Computed values

According to r2SCAN+rVV10, Bi2Cs3NpS6 (C2/m, no. 12) has a nearest neighbours (Np–S) of 2.84 Å, a nearest neighbours (Bi–S) of 2.86 Å and a nearest neighbours (Cs–S) of 3.46 Å.

At the r²SCAN level, AlGeLi4Pt2 (P-4m2, no. 115) shows an interband ε2 (3 eV) of 3.7 and an interband ε2 (5 eV) of 5.6.

At the r²SCAN level, Sr6Co(CN2)2N3 (P21212) (at 300 K) shows a median speed (heat carriers along the worst direction) of 1.9 km/s.

According to r²SCAN, Au3La3Mg2Sn (Amm2, no. 38) has a states at the Fermi level of 0.54 per eV per atom.

According to r2SCAN+rVV10, TiAl3(101) [I4/mmm]/Nb4O5(100) [P42/nmc] has a work of separation of 3.64 J/m², a shortest distance across of 1.84 Å and a contact potential of 0.14 eV.

At the r²SCAN level, SrPdWO6 (P312) shows an electronic permittivity of 5.17, an ionic permittivity of 10.2, a refractive index of 2.27, a birefringence of 0.657, a reflectance below the gap of 0.151 and an electronic polarisability of 17.5 Å³ per formula unit.

According to r2SCAN+rVV10, against HSE06's band edges, a substitutional Ag impurity at the Zn site in CdSe3Zn2 (Cc, no. 9) has a defect's acceptor level, above the valence-band top of 0.70 eV and a defect's deepest level, from the nearer band edge of 0.70 eV.

According to r²SCAN, La2Cu3Sn6 (I4mm) has a states at Fermi level with spin-orbit coupling of 0.33 per eV per atom.

According to r²SCAN, Au4ZnIn (P21/m) has a quadrupole coupling size (In) of 76.9 MHz and a highest NQR line (In) of 12.5 MHz.

According to SevenNet-0 (machine-learned potential), MgCd4O5 (I4/mmm) has a volume of 13.0 Å³ per atom.

At the r2SCAN+rVV10 level, Li2O3Pb2 (P21/c, no. 14) shows an energy above hull of 90 meV/atom, a cohesive energy of 4.07 eV/atom, a density of 6.68 g/cm³ and a formation energy with spin-orbit coupling of -1.437 eV/atom.

According to HSE, Br5KU (C2/c, no. 15) has a sizes of the largest moments within atomic spheres (U) of 1.94 μB.

At the HSE level, a substitutional Ge impurity at the Zn site in wurtzite zinc(II) oxide (remark: further charges may be stable) shows a transition level above valence band (+2/+1) of 2.40 eV, a transition level below conduction band (+2/+1) of 0.13 eV and a transition level below conduction band (+1/0) of 0.03 eV.

According to DFT-LDA, AlLa2Si2 (Immm, no. 71) has a density of states within about 0.2 eV of the Fermi level of 0.695 states/eV per atom, a shear modulus (Hill average) of 50.74 GPa, a Young's modulus (Hill average) of 125.3 GPa, a Poisson's ratio (Hill average) of 0.235, a longitudinal speed of sound in a polycrystal of 5.240 km/s and a transverse speed of sound in a polycrystal of 3.084 km/s.

At the r²SCAN level, sarabauite (CaO10S6Sb10) shows a mean Bader basin volume (Ca) of 11.8 Å³, a mean Bader basin volume (Sb) of 22.8 Å³, a mean Bader basin volume (O) of 14.2 Å³ and a mean Bader basin volume (S) of 29.0 Å³.

According to r2SCAN+rVV10, CsRbCd2Sb2 (P-3m1) has a gap slope with pressure of 120 meV/GPa, a theoretical gap slope with log volume of -2.57 eV, a theoretical least direct gap slope with log volume of -2.57 eV and a hydrostatic bulk modulus of 21.5 GPa.